Compound, Symmetry, Case, Method, Remark, Result, experiment
hexagonal CuRhO2, P63/mmc, -, r2SCAN, -, c_v at 298 K 0.374 J/(g K), -
tetragonal BaMgAu2In, I-4m2, -, r2SCAN, -, number of electrons in occupied 5p states per In atom 2.8; centroid of the occupied In 5p PDOS (E_F = 0) -2.77 eV, -
orthorhombic boron thiophosphate, P222, -, r2SCAN+rVV10, -, bulk modulus B_0 21 GPa, -
Li2Mg2Ga, Cmcm, -, r2SCAN, -, volumetric mass density 2.41 g/cm3; formation energy ΔE_cp relative to the most competing phases 36 meV/atom; cohesive energy 2.05 eV per atom; N(E_F) 0.22 per eV per atom, -
Ba0.631Sr0.369O, Fm-3m, random alloy, r2SCAN, -, E_f -2.8 eV per atom, -
MgTi2Ni3, P4/mmm, -, r2SCAN, -, shear modulus of elasticity 51.8 GPa; Young's modulus (Y) 136 GPa; Poisson's ratio ν 0.31; volumetric mass density 5.92 g/cm3; bulk modulus under hydrostatic loading 120 GPa; A^U 0.32, -
monoclinic Nb2OTe2, P21/m, -, r2SCAN+rVV10, the magnetic order is undecided, magnetic moment 0.0 Bohr magnetons per atom, -
trigonal La6Rh20P13, P-3, -, r2SCAN, -, number of electrons in occupied 3p states per P atom 3.4; centroid of the occupied P 3p PDOS (E_F = 0) -5.09 eV, -
monoclinic SrTe2, C2/c, -, r2SCAN+rVV10 shifted to the HSE06 gap, -, threshold energy for direct absorption of 10 per micrometer 1.08 eV; direct optical absorption coefficient α at λ = 589 nm 27 per μm; η_max of an ideal 0.5 μm thick solar cell (direct transitions only) 20.5 %, -
tetragonal RhPdBi4, P4/mmm, -, r2SCAN+rVV10, "metallic, and in good metals electrons carry most of the heat", B/G ratio 3.60; longitudinal wave speed c_L 3.31 km/s; shear wave velocity 1.49 km/s; mean sound velocity v_m 1.68 km/s; Debye temperature 171 K; lower limit of lattice thermal conductivity 0.41 W/m-K, -
tetragonal SrAg3Ga, I4mm, -, r2SCAN, -, d_NN(Ag–Ga) 2.56 Å; d_NN(Sr–Ag) 3.43 Å, -
tetragonal BaZr2Bi2, I4/mmm, -, r2SCAN+rVV10, -, principal EFG component V_zz at the Ba site -4.81 ×10²¹ V/m²; barium electric field gradient (EFG) asymmetry parameter 0.02; absolute value of the nuclear quadrupole coupling constant of barium 27.4 MHz; highest NQR transition frequency for Ba 13.7 MHz; principal EFG component V_zz at the Zr site 4.94 ×10²¹ V/m²; zirconium electric field gradient (EFG) asymmetry parameter 0.26, -
tetragonal La3Ru2Au, P4/mmm, -, r2SCAN, -, number of electrons in occupied 5d states per Au atom 9.6; centroid of the occupied Au 5d PDOS (E_F = 0) -4.87 eV, -
tetragonal lithium yttrium double molybdate, I-4, -, r2SCAN, -, E_hull 4 meV/atom; cohesive energy 5.91 eV per atom; volumetric mass density 4.73 g/cm3, "LiYMo2O8 (scheelite, I41/a): density 4.67 g/cm³ (single crystal)"
rhombohedral Zr5N4, R-3m, under an applied pressure of 10 GPa, PBEsol, -, N(E) within ~0.2 eV of E_F 0.469 states/eV per atom, -
monoclinic Ca4GeN4, P21/c, "germanium antisite on the calcium site, Wyckoff position 4e (0.42, 0.24, 0.46), at the chemical potential limit most favorable to the defect", r2SCAN with HSE06 band edges, -, defect formation energy of the +2 charge state for E_F at the valence band edge -0.34 eV; defect formation energy of the 0 charge state for E_F at the valence band edge 3.02 eV, -
Mg4Rh5Ir, P4/mmm, -, r2SCAN, -, ρλ along the worst axis 106 ×10⁻¹⁶ Ω m², -
single-layer HfS2 contacted by TiS2, -, -, r2SCAN+rVV10, -, unrelaxed W_sep 0.245 J m-2; out-of-plane spacing between the 2D layer and the electrode 3.27 Å; work function Φ of the contact 5.90 eV; vacuum level (VL) shift due to the added sheet -0.0738 eV, -
tetragonal Ti2NiAl, I4/mmm, "neutral vacant aluminum site, 32-atom cell, chemical potentials of the pure elements", PET-OMat-S (machine-learned potential), -, defect formation energy 3.1 eV, -
orthorhombic MgCd2SSe2, Cmc21, -, HSE06, -, cell parameter a 12.75 Å; lattice constant b 7.330 Å; lattice parameter c 6.882 Å; volumetric mass density 4.536 g/cm3; average nearest-neighbour interatomic distance 2.530 Å; average nearest-neighbor distance around Cd (CN = 4) 2.632 Å, -
Ca3In2P4, C2/c, -, r2SCAN shifted to the HSE06 gap, -, theoretical absorption threshold measured from the band-gap energy 0.32 eV; threshold energy for direct absorption of 10 per micrometer 2.72 eV; direct optical absorption coefficient α at λ = 589 nm 0.61 per μm; η_max of an ideal 0.5 μm thick solar cell (direct transitions only) 16.4 %, -
CaSF, Cmce, -, r2SCAN, -, E_f -2.9 eV per atom, -
pyrite platinum dinitride, -, "substitutional zinc impurity at the nitrogen site, sublattice concentration 1/16", rVV10, -, theoretical energy of the lowest unoccupied state relative to the highest occupied state 0.000 eV, -
tetragonal ErB2C2, P4/mbm, holes in the valence band, HSE06, -, Seebeck coefficient α for a doping density of 1e+18/cm³ at 300 K -5 μV/K; Seebeck coefficient α for a doping density of 1e+19/cm³ at 300 K -5 μV/K; Seebeck coefficient α for a doping density of 1e+20/cm³ at 300 K -5 μV/K; Seebeck coefficient α for a doping density of 1e+21/cm³ at 300 K -6 μV/K, -